r2SCAN meta-GGA predicts that triclinic Y4Pt9Al24 in P-1, triclinic has a total DOS at the Fermi energy calculated with SOC of 0.19 per eV per atom and a binding energy per atom relative to free atoms (SOC included) of 5.01 eV atom⁻¹.
DFT (PBEsol) predicts that tetragonal Ta4N5 in I4/m, tetragonal has a calculated density of 13.30 g/cm^3, a formation energy with respect to competing phases of 29 meV/atom and a density of states at the Fermi level of 0.17 per eV per atom.
r2SCAN+U+rVV10 gives Fe2(C2O4)(HPO4)2·4H2O in P21/c an E above hull of 20 meV/atom and a calculated density of 2.57 g/cm^3.
r2SCAN+D3(BJ) predicts that Se-site Cl (ClSe) (site 2 of 4) in monoclinic BiSb3Se4Te2 in Cm, monoclinic (substituted fraction x = 1/12) has a substitution energy E_sub of -0.15 eV.
G0W0@r2SCAN gives monoclinic Ca2Ti3O8 in C2/m, monoclinic a calculated Eg^dir (G0W0+SOC) of 5.15 eV and a calculated ΔEg (direct minus fundamental, SOC-corrected G0W0) of 0.18 eV.
strained cells' levels (r2SCAN, without spin-orbit coupling) gives tetragonal BaSnGeSbAs in P42, tetragonal (temperature: 300, bands: hse06, carriers: electrons, doping: 19) an electron DP constant of 0.8 eV.
r2SCAN meta-GGA predicts that trigonal EuZn2As2 in P-3m1, trigonal has an ε2 at 3 eV excluding the intraband (Drude) term of 11 and an ε2 at 5 eV excluding the intraband (Drude) term of 12.
r2SCAN+U predicts that monoclinic FeV2O6 in C2/c, monoclinic has a largest atomic magnetic moment of 3.44 μ_B, a saturation magnetisation μ_0M_s of 0.00 T and an E(lowest non-FM order) − E(FM) of -1 meV per magnetic atom.
r2SCAN meta-GGA predicts that orthorhombic YbAuIn2 in Cmcm, orthorhombic has a resistivity × MFP, worst axis of 31.1 ×10⁻¹⁶ Ω m².
r2SCAN meta-GGA predicts that hexagonal Y3Mg3PdCuZn in P-6, hexagonal has a density of electronic states at εF of 0.76 per eV per atom.
r2SCAN with HSE06 band edges gives a native O interstitial (O_i) in monoclinic V2Te2O9 in P21/c, monoclinic (growth conditions most conducive to defect formation) (remark: further charges may be stable) an E_form (EF at midgap) of 2.27 eV.
r2SCAN meta-GGA predicts that Tb5Ag2Bi in I4/mcm (remark: 4f moments left out) has a net magnetization of 0.00 μB per atom.